AlCsO₄Si in No. 159, gap: HSE06, wavelength: 589, thickness: 500 / an independent-particle absorption spectrum (r2SCAN, shifted to HSE06's gap) / reciprocal dispersive power 72.3
Cl₂NbO₂Rb in No. 11, gap: HSE06, wavelength: 589, thickness: 500 / an independent-particle absorption spectrum (r2SCAN+rVV10, shifted to HSE06's gap) / reciprocal dispersive power 19.9
MgMn2O4 in I41/amd, gap: HSE06, wavelength: 589, thickness: 500 / an independent-particle absorption spectrum (r2SCAN+U, shifted to HSE06's gap) / reciprocal dispersive power 19.9